{"formula": "WMoS4", "sg": "P-6m2", "case": "carriers: holes", "xc": "PBEsol, with HSE06's band energies", "hole mobility along the highest-mobility axis (full matrix elements) [cm² V⁻¹ s⁻¹]": 670, "μh (basal plane) [cm² V⁻¹ s⁻¹]": 670, "c-axis hole mobility (tetragonal, trigonal or hexagonal crystal) [cm² V⁻¹ s⁻¹]": 310, "hole weighted mobility μw (mobility × DOS mass^(3/2)) [cm² V⁻¹ s⁻¹]": 260, "momentum relaxation time τm for holes [fs]": 190, "magnitude of the Seebeck coefficient at a hole concentration of 10¹⁸ cm⁻³ in that model [μV K⁻¹]": 380}